compound; space group; case; functional; remark; result
Cu₂GeTeS₂; Cmc2₁; -; r2SCAN meta-GGA; -; volume 20.8 Å³ per atom
Sc₄Bi₂AsTe; P2/m; -; r2SCAN+rVV10; -; "mean Bader basin volume (Sc) 12.2 Å³; mean Bader basin volume (Bi) 39.0 Å³; mean Bader basin volume (As) 33.2 Å³; mean Bader basin volume (Te) 37.0 Å³"
Ti2VZn; P4/mmm; -; r2SCAN meta-GGA; -; "absorption of a small sphere in water (400 to 700 nm) 12 μm²/μm³; absorption of a small sphere in water (700 to 1350 nm) 5.0 μm²/μm³"
Gd2B3C2; Cmmm; -; mBEEF; -; net magnetic moment 2.07 μB per atom
Mg₂PtZn₆; C2/m; -; r2SCAN meta-GGA; elastically unstable; "elastic constant (C44) -7.0 GPa; elastic constant (C55) 29.2 GPa; elastic constant (C66) 52.8 GPa; elastic constant (C15) -14.5 GPa; elastic constant (C25) -14.2 GPa; elastic constant (C35) -8.9 GPa"
NaBa₃OsO₆; R3̄c; -; r2SCAN meta-GGA; -; "energy above hull 0.0 meV/atom; cohesive energy 5.31 eV/atom; density 6.74 g/cm³; formation energy with spin-orbit coupling -2.374 eV/atom"
SbNi₈CuSn₂; P3m1; -; AM05; -; density of states within about 0.4 eV of the Fermi level 0.728 states/eV per atom
Sr2VO3(PO4); Cm; -; r2SCAN meta-GGA; -; "mean Bader basin volume (Sr) 18.0 Å³; mean Bader basin volume (V) 7.7 Å³; mean Bader basin volume (P) 2.9 Å³; mean Bader basin volume (O) 17.8 Å³"
Ag₂BeSnS₄; I4̄2m; at a temperature of 300 K; r2SCAN meta-GGA; -; "frequency below which heat is carried in 100 nm grains (50%) 67 cm-1; frequency below which heat is carried in 100 nm grains (90%) 247 cm-1"
BaRh2Ga; R-3m; -; r2SCAN meta-GGA; -; "density 7.204 g/cm³; mean distance to the nearest neighbour 2.675 Å; lattice constant a 4.439 Å; lattice constant c 16.73 Å; mean distance from the Ga site to its 6 nearest neighbours 2.570 Å"
TiTaPt₆; P4/mmm; -; r2SCAN meta-GGA; -; "states at the Fermi level per eV per atom of its element (Ti 3d) 2.38; states at the Fermi level per eV per atom of its element (Ta 5d) 1.38; states at the Fermi level per eV per atom of its element (Pt 5d) 0.28"
Ba₂LiMgAu₄Zn₄; C2/m; -; HSE06 hybrid DFT; -; density of states within about 0.4 eV of the Fermi level 0.384 states/eV per atom